When Ti3BeB5 in R32 is calculated with phonons alone in PBEsol, at 300 K, the electronic mean free path ℓ at T = 300 K is 19.3 nm.

When Sr2ZnAl7 in P4mm is calculated with phonons alone in PBEsol, at 300 K, the electronic mean free path ℓ at T = 300 K is 14.4 nm.

We ran phonons alone in PBEsol, at 300 K on Sc2TiN3 in P-3m1 and found that its electronic mean free path ℓ at T = 300 K is 8.5 nm.

We ran phonons alone in PBEsol, at 300 K on Sc4GeS2 in I4/mmm and found that its electronic mean free path ℓ at T = 300 K is 6.3 nm.